First-principles data

Ca2LaIrO6 (P2_1/c, no. 14); r2SCAN meta-GGA; site moments (Ir): 0.87 μB